DFT results

formula & symmetry & method & result \\
\hline
Na2CdSnS4 & Pmn2_1, No. 31 & DFT-r2SCAN & cell volume (16 atoms) 430.1 Å³; volume per atom 26.88 Å³ \\
Li2MgH4 & I4/mmm & DFT-PBEsol & cell volume 143.5 Å³; number of atoms in the cell 14 \\
BaOsIrP2 & I-4m2, No. 119 & DFT-r2SCAN & cell volume (10 atoms) 201.6 Å³ \\
AlB2-type MgB2 & - & MACE-MPA-0 (machine-learned potential) & cell volume 28.38 Å³; number of atoms in the cell 3; volume per atom 9.461 Å³ \\
Bi4Ge3O12 & I-43d, No. 220 & B3LYP & cell volume (76 atoms) 1243 Å³; volume per atom 16.35 Å³ \\
MnOs2B2 & P4/mbm, No. 127 & DFT-r2SCAN & cell volume 105.6 Å³; number of formula units Z 2; volume per atom 10.56 Å³ \\
Ti6Sn2Pt & P-62m, No. 189 & DFT-HSE06 & cell volume (Z = 1) 161.0 Å³; volume per atom 17.89 Å³ \\
CoMn2O6 & P-31m, No. 162 & r2SCAN+U+rVV10 & cell volume 92.61 Å³; number of atoms in the cell 9 \\